DFT-PBE run on Sn3C2Ge [I-4m2] finished: volume of the conventional unit cell (12 atoms) = 244.0 Å³, volume per atom = 20.33 Å³
DFT-r2SCAN run on AgMg₄Rh [P4/mmm, tetragonal] finished: volume of the conventional unit cell (Z = 1) = 107.8 Å³
DFT-r2SCAN run on Al₂O₈P₂ [Imm2, orthorhombic] finished: volume of the conventional unit cell (Z = 2) = 464.2 Å³, volume per atom = 19.34 Å³
PET-OMat-S (machine-learned potential) run on Be2TeSe [Cm] finished: volume of the conventional unit cell = 478.6 Å³, number of atoms in the cell = 24, volume per atom = 19.94 Å³
DFT-r2SCAN run on zinc selenite (ZnSeO₃) [Pbca, orthorhombic] finished: volume of the conventional unit cell = 540.4 Å³, number of formula units Z = 8
DFT-r2SCAN run on Ca₅Co₂GaLu₅Ni₁₄Si₃ [P-1, triclinic] finished: volume of the conventional unit cell = 906.6 Å³, number of atoms in the cell = 60
r2SCAN+rVV10 run on CuHO₆P₂ [C2/c, monoclinic] finished: volume of the conventional unit cell = 455.6 Å³, number of formula units Z = 4
DFT-r2SCAN run on Cs₂GeO₁₃P₄ [P-1, triclinic] finished: volume of the conventional unit cell (40 atoms) = 616.4 Å³
MACE-MPA-0 (machine-learned potential) run on Ba3ZnO4 [Amm2] finished: volume of the conventional unit cell (Z = 2) = 375.7 Å³
PET-MAD-S 1.6 (machine-learned potential) run on Li2HgSiSSe3 [Cm] finished: volume of the conventional unit cell = 370.4 Å³, number of formula units Z = 2
DFT (LDA) run on ordered In₀.₂₅Al₀.₇₅Sb [R3m, rhombohedral] finished: volume of the conventional unit cell (hexagonal axes, 24 atoms) = 710.7 Å³
DFT-HSE06 run on Al₂MoNi [P4/mmm, tetragonal] finished: volume of the conventional unit cell (Z = 1) = 53.75 Å³, volume per atom = 13.44 Å³
DFT-r2SCAN run on B2 FeV (remark: doubtful) finished: volume of the conventional unit cell = 25.37 Å³, number of atoms in the cell = 2, volume per atom = 12.68 Å³
DFT (LDA) run on ScNi2Sb [Fm-3m] finished: volume of the conventional unit cell (16 atoms) = 228.5 Å³
LDA+U run on Co₄GdMn [F-43m, cubic] (remark: not the ground state) finished: volume of the conventional unit cell = 305.7 Å³, number of formula units Z = 4
DFT-PBE run on Cl₅Cs₃Ni [I4/mcm, tetragonal] finished: volume of the conventional unit cell = 1346 Å³, number of formula units Z = 4
DFT-HSE06 run on O₆Pt₂Sn [C2/m, monoclinic] finished: volume of the conventional unit cell (90 atoms) = 1184 Å³, volume per atom = 13.15 Å³
DFT-r2SCAN run on HNb₃ [I-4m2, tetragonal] finished: volume of the conventional unit cell (Z = 2) = 114.2 Å³, volume per atom = 14.28 Å³
DFT-r2SCAN run on CuNi₂Se₆ [Pbca, orthorhombic] finished: volume of the conventional unit cell = 666.4 Å³, number of formula units Z = 4, volume per atom = 18.51 Å³
DFT-r2SCAN run on Ge₂Sn [P-3, trigonal] finished: volume of the conventional unit cell (Z = 24) = 1929 Å³
DFT-r2SCAN run on fluorite-type tin dioxide [Fm-3m, cubic] finished: volume of the conventional unit cell = 130.9 Å³, number of formula units Z = 4, volume per atom = 10.91 Å³
DFT-PBEsol run on GeNi₂Pd₂Si₃ [Pm, monoclinic] finished: volume of the conventional unit cell (8 atoms) = 110.0 Å³
DFT-r2SCAN run on BeCo₄Pd₆Pt₄ [I4/mmm, tetragonal] finished: volume of the conventional unit cell (Z = 2) = 405.0 Å³
DFT-r2SCAN run on CdF₆GaNa [P-31c, trigonal] finished: volume of the conventional unit cell (Z = 2) = 231.8 Å³
SevenNet-l3i5 (machine-learned potential) run on BaF₆Ru [R-3m, rhombohedral] finished: volume of the conventional unit cell (hexagonal axes, 24 atoms) = 367.0 Å³, volume per atom = 15.29 Å³
DFT-r2SCAN run on Cs₂GaLaO₄ [I-4, tetragonal] finished: volume of the conventional unit cell = 348.8 Å³, number of formula units Z = 2
DFT-r2SCAN run on Ir₂Mg₂PtY₃Zn [Amm2, orthorhombic] finished: volume of the conventional unit cell = 361.8 Å³, number of formula units Z = 2
DFT-PBEsol run on magnesium niobate (MgNb₂O₆) [P2₁/c, monoclinic] finished: volume of the conventional unit cell (18 atoms) = 213.9 Å³, volume per atom = 11.89 Å³
DFT-HSE06 run on Lu4S5O3 [Cm] finished: volume of the conventional unit cell (24 atoms) = 456.2 Å³
DFT-r2SCAN run on Mg2TiO2(BO3) [Pbam] finished: volume of the conventional unit cell (36 atoms) = 349.6 Å³, volume per atom = 9.710 Å³
DFT-PBEsol run on AlAuLa [P-6m2, hexagonal] finished: volume of the conventional unit cell = 70.26 Å³, number of atoms in the cell = 3
rev-vdW-DF2 run on TiSiCSn [R3m] finished: volume of the conventional unit cell (hexagonal axes) = 195.9 Å³, number of atoms in the cell = 12